r2SCAN+U run on ZnNiFe4O8 (space group R3m) finished: vibrational entropy (50 K) = 8 J/(mol K), vibrational entropy (100 K) = 48 J/(mol K), vibrational entropy (200 K) = 151 J/(mol K), vibrational entropy (298 K) = 248 J/(mol K), vibrational entropy (600 K) = 459 J/(mol K), vibrational entropy (1000 K) = 629 J/(mol K)
r2SCAN run on Ti2Co2Ir2ZnGa (space group P-4m2) finished: energy above hull = 10 meV/atom, cohesive energy = 5.32 eV/atom, states at Fermi level = 0.29 per eV per atom, unenhanced Sommerfeld coefficient = 5.52 mJ/(mol K²), density = 11.35 g/cm³, formation energy with spin-orbit coupling = -0.637 eV/atom
r2SCAN run on YSc3 (space group Imm2) finished: energy above hull = 40 meV/atom, cohesive energy = 4.01 eV/atom, states at Fermi level = 0.85 per eV per atom, unenhanced Sommerfeld coefficient = 8.00 mJ/(mol K²), density = 3.43 g/cm³
r2SCAN run on Zr2TiNi3PdAs4 (space group Pm) finished: energy above hull = 28 meV/atom, cohesive energy = 4.98 eV/atom, states at Fermi level = 0.15 per eV per atom, unenhanced Sommerfeld coefficient = 3.8 mJ/(mol K²), density = 7.60 g/cm³
r2SCAN+U run on NaPu2F6 (space group I4/mmm) finished: energy above hull = 37 meV/atom, states at Fermi level = 0.63 per eV per atom, unenhanced Sommerfeld coefficient = 13.41 mJ/(mol K²), density = 7.48 g/cm³, states at Fermi level with spin-orbit coupling = 0.77 per eV per atom
r2SCAN, harmonic, at constant volume run on Zr8Al (space group I4/mmm) finished: harmonic heat capacity at 298 K by r2SCAN = 215.1 J/(mol K)
r2SCAN+U run on Ag7CrF12 (space group R-3) finished: energy above hull = 66 meV/atom, states at Fermi level = 0.29 per eV per atom, unenhanced Sommerfeld coefficient = 13.4 mJ/(mol K²), density = 5.90 g/cm³
r2SCAN run on Ni3Pd2AuSe8 (space group R3m) finished: energy above hull = 34 meV/atom, cohesive energy = 3.57 eV/atom, states at Fermi level = 0.43 per eV per atom, unenhanced Sommerfeld coefficient = 14.3 mJ/(mol K²), density = 7.32 g/cm³, formation energy with spin-orbit coupling = -0.293 eV/atom
r2SCAN+rVV10 run on Ba8PdAu3 (space group R-3m) finished: energy above hull = 16 meV/atom, cohesive energy = 3.29 eV/atom, states at Fermi level = 0.81 per eV per atom, unenhanced Sommerfeld coefficient = 22.9 mJ/(mol K²), density = 5.33 g/cm³, formation energy with spin-orbit coupling = -0.483 eV/atom
PBEsol+DMFT run on PtNiS4 (space group P2/m) finished: electronic heat capacity coefficient γ = 5.538 mJ/(mol K²)
r2SCAN+rVV10 run on Rb3Ag3P2 (space group R-3m) finished: vibrational entropy (50 K) = 73.6 J/(mol K), vibrational entropy (100 K) = 164.0 J/(mol K), vibrational entropy (200 K) = 281.6 J/(mol K), vibrational entropy (298 K) = 356.8 J/(mol K), vibrational entropy (600 K) = 492.8 J/(mol K), vibrational entropy (1000 K) = 594.4 J/(mol K)
r2SCAN run on YRh2Al2 (space group P4/nmm) finished: energy above hull = 69 meV/atom, cohesive energy = 5.41 eV/atom, states at Fermi level = 0.49 per eV per atom, unenhanced Sommerfeld coefficient = 5.75 mJ/(mol K²), density = 6.54 g/cm³
PBEsol+DMFT run on Zr2TiSe3Te3 (space group P3m1) finished: electronic heat capacity coefficient γ = 6.093 mJ/(mol K²)
r2SCAN run on La2LuS3 (space group P-3m1) finished: energy above hull = 11 meV/atom, cohesive energy = 5.82 eV/atom, states at Fermi level = 0.48 per eV per atom, unenhanced Sommerfeld coefficient = 6.78 mJ/(mol K²), density = 6.51 g/cm³
r2SCAN run on MnFe2Sn3 (space group Cmmm) finished: energy above hull = 40 meV/atom, cohesive energy = 3.70 eV/atom, states at Fermi level = 0.62 per eV per atom, unenhanced Sommerfeld coefficient = 8.76 mJ/(mol K²), density = 7.74 g/cm³, formation energy with spin-orbit coupling = 0.024 eV/atom
r2SCAN run on W2Rh3Zn (space group P4/mmm) finished: energy above hull = 19 meV/atom, cohesive energy = 5.90 eV/atom, states at Fermi level = 0.48 per eV per atom, unenhanced Sommerfeld coefficient = 6.78 mJ/(mol K²), density = 14.46 g/cm³, formation energy with spin-orbit coupling = -0.270 eV/atom
r2SCAN+rVV10 run on Ba2Sn3Bi2 (space group C2/m) finished: energy above hull = 94 meV/atom, cohesive energy = 3.42 eV/atom, states at Fermi level = 0.50 per eV per atom, unenhanced Sommerfeld coefficient = 8.33 mJ/(mol K²), density = 7.19 g/cm³, formation energy with spin-orbit coupling = -0.571 eV/atom
r2SCAN run on Tb3Ir3Ga8 (space group Immm) (remark: 4f levels left out) finished: energy above hull = 59 meV/atom, states at Fermi level = 0.44 per eV per atom, unenhanced Sommerfeld coefficient = 14.4 mJ/(mol K²), density = 10.65 g/cm³, formation energy with spin-orbit coupling = -0.751 eV/atom
PBEsol+DMFT run on VCoAs (space group Pnma), (001)-oriented surface, 13.7 Å thick finished: electronic heat capacity coefficient γ = 13.056 mJ/(mol K²)
r2SCAN run on Th2PuS3 (space group C2/m) finished: energy above hull = 11 meV/atom, cohesive energy = 6.08 eV/atom, states at Fermi level = 0.67 per eV per atom, unenhanced Sommerfeld coefficient = 9.42 mJ/(mol K²), density = 9.64 g/cm³, formation energy with spin-orbit coupling = -2.056 eV/atom
r2SCAN run on Sc5AlSn3 (space group P63/mcm) finished: energy above hull = 52 meV/atom, cohesive energy = 4.38 eV/atom, states at Fermi level = 0.86 per eV per atom, unenhanced Sommerfeld coefficient = 18.18 mJ/(mol K²), density = 5.08 g/cm³, formation energy with spin-orbit coupling = -0.660 eV/atom
r2SCAN run on SrGaS3 (space group P-1) finished: isochoric heat capacity (50 K) = 36.5 J/(mol K), isochoric heat capacity (100 K) = 72.0 J/(mol K), isochoric heat capacity (200 K) = 103.0 J/(mol K), isochoric heat capacity (298 K) = 113.5 J/(mol K), isochoric heat capacity (600 K) = 121.5 J/(mol K), isochoric heat capacity (1000 K) = 123.5 J/(mol K)
r2SCAN run on La2Ru2Zn3 (space group C2/m) finished: energy above hull = 39 meV/atom, cohesive energy = 3.87 eV/atom, states at Fermi level = 0.55 per eV per atom, unenhanced Sommerfeld coefficient = 9.03 mJ/(mol K²), density = 7.98 g/cm³
r2SCAN run on Ag9In4 in which platinum replaces 7 of 36 silver atoms (remark: it fails the test of stability) finished: volume change on forming from the elements = -6.35 %, heat of formation = -0.172 eV/atom, energy above competing phases = 0.080 eV/atom